DFT results

Q: What does AFQMC on cohesion (with the RPA's size correction) give for Ba₂ZrTiO₆ (space group #225)?
A: The E_coh (AFQMC) is 6.65 eV per atom and the correlation share of E_coh is 37 %.